Computed values

Q: What does r²SCAN+rVV10 give for TlLa7Cl12 in R-3?
A: The electric field gradient Vzz at Tl is 13.3 ×10²¹ V/m² and the EFG asymmetry parameter η at the Tl site is 0.00.

Task: estimate the DFT (r2SCAN) result for ZnSn2O2(PO4)2 in Fdd2.
Answer: electric field gradient Vzz at Zn -7.01 ×10²¹ V/m², EFG asymmetry parameter η at the Zn site 0.49, Zn NQCC (absolute value) 20.7 MHz, highest Zn NQR frequency 5.95 MHz, electric field gradient Vzz at Sn -19.4 ×10²¹ V/m² and EFG asymmetry parameter η at the Sn site 0.35

Q: What does r²SCAN+rVV10 give for RbSn3Cl7 in C2/m?
A: The electric field gradient Vzz at Rb is -5.02 ×10²¹ V/m², the EFG asymmetry parameter η at the Rb site is 0.22, the Rb NQCC (absolute value) is 16.2 MHz and the highest Rb NQR frequency is 8.17 MHz.

Task: estimate the DFT (r2SCAN) result for LiSr2ScB4O10 in P21/c.
Answer: electric field gradient Vzz at Li -0.053 ×10²¹ V/m², EFG asymmetry parameter η at the Li site 0.19, Li NQCC (absolute value) 0.052 MHz, highest Li NQR frequency 0.026 MHz, electric field gradient Vzz at Sc -2.20 ×10²¹ V/m² and EFG asymmetry parameter η at the Sc site 0.51

Task: estimate the DFT (r2SCAN) result for Ba6PtAu2In in R3.
Answer: electric field gradient Vzz at In 6.55 ×10²¹ V/m², EFG asymmetry parameter η at the In site 0.00, In NQCC (absolute value) 122 MHz and highest In NQR frequency 20.4 MHz

Task: estimate the DFT (r2SCAN) result for Mg2HfIn4 in Cmmm.
Answer: electric field gradient Vzz at Mg 0.25 ×10²¹ V/m², EFG asymmetry parameter η at the Mg site 0.85, Mg NQCC (absolute value) 1.21 MHz, highest Mg NQR frequency 0.328 MHz, electric field gradient Vzz at Hf 9.79 ×10²¹ V/m² and EFG asymmetry parameter η at the Hf site 0.67

Task: estimate the DFT (r2SCAN) result for Ba(PF6)F in P-1.
Answer: electric field gradient Vzz at Ba 13.5 ×10²¹ V/m², EFG asymmetry parameter η at the Ba site 0.90, Ba NQCC (absolute value) 76.9 MHz, highest Ba NQR frequency 43.4 MHz, electric field gradient Vzz at P -0.167 ×10²¹ V/m² and EFG asymmetry parameter η at the P site 0.34

Q: What does DFT (r2SCAN) give for CuInAl4S8 in R3m?
A: The electric field gradient Vzz at Cu is -0.49 ×10²¹ V/m², the EFG asymmetry parameter η at the Cu site is 0.00, the Cu NQCC (absolute value) is 2.58 MHz, the highest Cu NQR frequency is 1.29 MHz, the electric field gradient Vzz at In is 0.043 ×10²¹ V/m² and the EFG asymmetry parameter η at the In site is 0.00.